Computed values

Calculations on CuZn2WO6 in P21/c with r²SCAN+U yield a ΔE_f of -1.66 eV/atom.
With DFT (LDA), we obtain for Cd2Al2S2Se3 in P-3m1 a ΔE_f of -0.77 eV/atom.
Calculations on HfTi3Ga2N2 in P3m1 with SevenNet-0 (machine-learned potential) yield a ΔE_f of -1.23 eV/atom.
With DFT-r2SCAN, we obtain for LiLu2Te4 in R-3m a ΔE_f of -1.30 eV/atom.
Calculations on Mg2CdZnO4 in I-42m with r²SCAN+rVV10 yield a ΔE_f of -2.14 eV/atom.
Calculations on LiAgNpBr6 in P-31c with r²SCAN+U yield a ΔE_f of -1.39 eV/atom.
Calculations on TaOsSb in F-43m with optB86b-vdW yield a ΔE_f of -0.19 eV/atom.
Calculations on Sr2ZrTiO6 in P21/c with SevenNet-0 (machine-learned potential) yield a ΔE_f of -3.22 eV/atom.